Crystal, Symmetry, System, Functional, Remark, Result, expt.
Zr2SnC MAX phase, -, -, BLYP, -, elastic modulus C33 208 GPa; elastic modulus C44 72.0 GPa; elastic modulus C66 70.2 GPa, -
Nb2CAs MAX phase, -, -, MS2, -, elastic modulus C33 366 GPa; elastic modulus C44 178 GPa; elastic modulus C66 117 GPa, -
Ca2Au2PSb, "P3m1, no. 156", -, HSE06, -, elastic modulus C33 68.53 GPa; elastic modulus C44 24.27 GPa; VRH Poisson's ratio 0.281; isotropic aggregate VP 3.695 km/s; transverse sound velocity vt of the polycrystalline aggregate 2.039 km/s; ΘD (elastic) 236.6 K, -
ilmenite-type MgSiO3, -, -, r2SCAN0, -, elastic modulus C33 400 GPa; elastic modulus C44 117 GPa; elastic modulus C66 166 GPa, "C33 382 GPa (ilmenite, single crystal), C44 106 GPa (ilmenite, single crystal), C66 152 GPa (ilmenite, single crystal)"
Mg4Pd3Cd, R-3m, -, r2SCAN, -, elastic modulus C33 159.0 GPa; elastic modulus C44 28.20 GPa; VRH Poisson's ratio 0.342; isotropic aggregate VP 4.441 km/s; transverse sound velocity vt of the polycrystalline aggregate 2.179 km/s; ΘD (elastic) 284.5 K, -
Au2AgSn4, R-3m, -, PBEsol, -, elastic modulus C33 119.7 GPa; elastic modulus C44 19.77 GPa; VRH Poisson's ratio 0.406; isotropic aggregate VP 3.209 km/s; transverse sound velocity vt of the polycrystalline aggregate 1.278 km/s; ΘD (elastic) 150.5 K, -
Ca2CuO3, "Immm, no. 71", -, optB86b-vdW, -, elastic modulus C33 272 GPa; elastic modulus C44 104 GPa; elastic modulus C66 40.3 GPa, -
Rh3Pb, "Fmmm, no. 69", -, PBEsol, doubtful: it relaxed to a cell whose proportions differ from the given one's by over 8%, elastic modulus C33 298.6 GPa; elastic modulus C44 88.01 GPa; VRH Poisson's ratio 0.344; isotropic aggregate VP 4.758 km/s; transverse sound velocity vt of the polycrystalline aggregate 2.321 km/s; ΘD (elastic) 311.3 K, -
Ti3Se2Te4, P-3m1, on the lattice of Zr3Se2Te4, rVV10, -, elastic modulus C33 13.36 GPa; elastic modulus C44 6.46 GPa; VRH Poisson's ratio 0.182, -
Sr2ZrAu3Sb4, "P-4m2, no. 115", in the unit cell of Sr2ZrPd3Sb4, r2SCAN, -, elastic modulus C33 134.6 GPa; elastic modulus C44 14.09 GPa; VRH Poisson's ratio 0.424, -
hexagonal CrH, "P63/mmc, no. 194", -, B3LYP, -, elastic modulus C33 143 GPa; elastic modulus C44 51.8 GPa; elastic modulus C66 66.7 GPa, -
MgV2Ga4, "I4/mmm, no. 139", -, PBEsol, -, elastic modulus C33 225.0 GPa; elastic modulus C44 75.28 GPa; VRH Poisson's ratio 0.305, -